Computed values

Formula & Symmetry & System & Functional & Remark & Result \\
\hline
Al2O3 covered by crystalline MoZrC2, with 4.5 O/nm² at the interface & - & - & r2SCAN with HSE06 band edges & a learned potential made the glass; doubtful & hole injection barrier 4.054 eV \\
hexagonal AlPtMn & P63/mmc, No. 194 & - & r²SCAN & - & net magnetization 1.33 μB per atom \\
C10H9NO3 & P-1 & - & r2SCAN+rVV10 & - & E_hull 195 meV atom⁻¹; E_coh per atom 5.13 eV/atom; mass density 1.52 g/cm³ \\
LaPd2SnSb & P4/nmm & 121Sb Mössbauer spectrum & r²SCAN & - & Sb Mössbauer isomer shift with respect to InSb -0.32 mm/s; quadrupolar coupling constant at the Sb nucleus 8.27 mm/s; V_zz(Sb) -18.9 ×10²¹ V/m²; η_Q(Sb) 0.00 \\
Ta2W3Mo4 & P-3m1 & - & r²SCAN & - & V/N 16.1 Å³ per atom \\
tetragonal Al8Fe4Y & I4/mmm, No. 139 & - & r²SCAN & - & percent expansion of the a axis for 1% volume expansion 0.33; percentage lattice strain Δc/c at 1% volume dilatation 0.34 \\
cubic PbLi2Dy & Fm-3m, No. 225 & lattice fixed to that of DyPd2Pb & TM & - & DOS near E_F (about ±0.2 eV) 1.846 states/eV per atom; average electron speed at the Fermi level 0.741 10⁵ m/s; spin polarization near the Fermi level -84.25 %; largest on-site spin moment 4.326 μB \\
CoRh4Pt & P4/mmm & - & r2SCAN + spin-orbit coupling & - & total spin magnetisation (μ₀M_spin) 0.51 T \\
Zr4CN2O & P2/m & - & r²SCAN & - & V/N 12.3 Å³ per atom \\
Sr2Pb4I11Br & Pm & - & rVV10 & - & enthalpy of formation -1.37 eV/atom \\
Ti2NbBi & P42/mmc & - & r²SCAN & - & highest magnetic moment on any atom 0.62 μB; magnetic polarization J 0.27 T; magnitude of the spin polarisation P at the Fermi energy 37 %; energy of the lowest non-ferromagnetic order relative to the ferromagnetic state 14 meV per magnetic atom \\
orthorhombic GeMo3C3Sn & Amm2, No. 38 & - & r²SCAN & without LO-TO splitting & highest Γ-point phonon frequency 705 cm-1 \\
Pna21 MgGeN2(010) on P63mc GaN(11-20) & - & - & r2SCAN+rVV10 & - & W_sep 4.06 J/m²; shortest interatomic distance across the interface 1.89 angstrom; dipole-induced potential shift at the interface -0.725 eV \\
triclinic Mo2Ba5N7 & P-1, No. 2 & - & r²SCAN & - & E_hull 0.0 meV atom⁻¹; E_coh per atom 4.99 eV/atom; mass density 5.68 g/cm³ \\
AgAu3Zn4 & R-3m & - & r²SCAN & - & resistivity–mean free path product along the worst axis 10.4 ×10⁻¹⁶ Ω m² \\
Rb2Co2RhS4 & Fmmm & - & r2SCAN + spin-orbit coupling & - & MAE density 0.14 MJ/m³; MCA energy 0.061 meV per magnetic atom; total spin magnetisation (μ₀M_spin) 0.17 T \\
orthorhombic Ti2Ba3O7 & Fmm2, No. 42 & valence-band holes & r2SCAN + spin-orbit coupling & The holes are so heavy that they may hop rather than move in bands, which the calculation assumes & thermopower at 900 K for a doping level of 1e+18 cm⁻³ 874 uV/K; thermopower at 900 K for a doping level of 1e+19 cm⁻³ 675 uV/K; thermopower at 900 K for a doping level of 1e+20 cm⁻³ 477 uV/K; thermopower at 900 K for a doping level of 1e+21 cm⁻³ 278 uV/K \\
CrSiTe3 & R-3 & - & r2SCAN+rVV10 & - & Cr c-axis RMS displacement at 298 K 0.122 angstrom; √⟨u_⊥c²⟩ of Cr at 298 K 0.088 angstrom; Si c-axis RMS displacement at 298 K 0.129 angstrom; √⟨u_⊥c²⟩ of Si at 298 K 0.092 angstrom; Te c-axis RMS displacement at 298 K 0.122 angstrom; √⟨u_⊥c²⟩ of Te at 298 K 0.095 angstrom \\
monoclinic GaCo2AgF8 & C2/m, No. 12 & - & r2SCAN+U shifted to the HSE06 gap & - & long-wavelength limit of the optical refractive index n_∞ 1.55; high-frequency dielectric constant ε_∞ 2.40; index of refraction at 589 nm 1.56; birefringence in the long-wavelength limit 0.024; Δn at 589 nm 0.025; V-number 52 \\
triclinic Ag2O2F3 & P-1, No. 2 & - & r²SCAN & - & mass density 5.20 g/cm³ \\
tetragonal ZnCe2BaS5 & I4/mcm, No. 140 & - & r2SCAN and HSE06 & - & static relative permittivity 20.8 \\
cubic MnSr6O8 & Fm-3m, No. 225 & - & r2SCAN+U & without LO-TO splitting & highest Γ-point phonon frequency 477 cm-1 \\
CaAl2C2 & P-3m1 & - & r²SCAN & - & B/G 1.13; longitudinal sound velocity v_L 9.77 km s⁻¹; transverse elastic wave velocity v_t 6.22 km s⁻¹; average elastic wave velocity v_m 6.84 km s⁻¹; θ_D 867 K; minimal lattice thermal conductivity (k_min) 2.2 W/m·K \\
CdGaON & Pca21 & electrons & r2SCAN + spin-orbit coupling & The undoped crystal's own electrons and holes change the coefficient by 10 μV/K or more up to 10¹⁸ per cm³ at 900 K, and the second set's often at heavier doping and lower temperature too. Those values hang on the gap, and on giving electrons and holes the same relaxation time. r2SCAN usually makes a gap too narrow. HSE06 gives these bands a gap of 1.64 eV & peak thermoelectric power factor per relaxation time at 300 K 1.5 ×10¹⁰ W/(m K² s); peak thermoelectric power factor per relaxation time at 600 K 4.1 ×10¹⁰ W/(m K² s); peak thermoelectric power factor per relaxation time at 900 K 7.5 ×10¹⁰ W/(m K² s) \\
Ti2VCu & P4/mmm & - & r²SCAN & - & magnetic moment on the titanium atom 0.30 μB; magnetic moment on the copper atom 0.07 μB \\
orthorhombic BiLiO3 & Pccn, No. 56 & - & r2SCAN shifted to the HSE06 gap & - & calculated absorption edge offset above E_g 0.36 eV; direct absorption onset at α = 10 μm⁻¹ 2.78 eV; 589 nm absorption coefficient due to k-conserving transitions 2.2 per μm; ideal PCE at 0.5 μm absorber thickness (direct transitions only) 21.0 % \\
cubic ZnNaCs2F6 & Fm-3m, No. 225 & under biaxial strain of -0.5% in the (111) plane & HSE06 & doubtful: the average over energy may be far from the value at the Fermi level itself, and can even change the other way & DOS near E_F (about ±0.2 eV) 0.847 states/eV per atom \\
rhombohedral NiCo2Y & R-3m, No. 166 & - & r²SCAN & - & first-neighbor distance r(Co–Co) 2.44 angstrom; closest Co–Ni contact distance 2.46 angstrom; closest Y–Ni contact distance 2.82 angstrom; closest Y–Co contact distance 2.86 angstrom \\
CuNCO & Cm & +2.4% uniaxial strain along [010] & r²SCAN & - & V/N 13.4 Å³ per atom \\
ScCoSi2 & Immm & - & r²SCAN & - & PDOS(E_F) of scandium 3d orbitals per eV per atom of Sc 0.45; PDOS(E_F) of cobalt 3d orbitals per eV per atom of Co 0.52; PDOS(E_F) of silicon 3p orbitals per eV per atom of Si 0.16 \\
trigonal Zr4CAs2N & P-3m1, No. 164 & - & r²SCAN & - & shear modulus of elasticity 111 GPa; elastic modulus (E) 274 GPa; Poisson ratio 0.24; mass density 6.94 g/cm³; incompressibility K 173 GPa; Ranganathan–Ostoja-Starzewski anisotropy index 0.26 \\
hexagonal Sn4Zr5 & P63/mcm, No. 193 & - & r²SCAN & - & density of electronic states at ε_F 0.48 per eV per atom \\